{"formula": "FeNi₃", "sg": "No. 59", "xc": "r2SCAN", "unit cell volume [Å³]": 86.64, "number of formula units Z": 2, "volume per atom [Å³]": 10.83}
{"formula": "V2FeNi3", "sg": "P4/mmm", "xc": "PBEsol", "unit cell volume (Z = 1) [Å³]": 67.07, "volume per atom [Å³]": 11.18}
{"formula": "W₆CoPtNi₄", "sg": "No. 38", "xc": "PBEsol", "unit cell volume [Å³]": 319.0, "number of atoms in the cell": 24}
{"formula": "Y₃GaSe₂", "sg": "No. 71", "xc": "r2SCAN", "unit cell volume [Å³]": 295.8, "number of atoms in the cell": 12}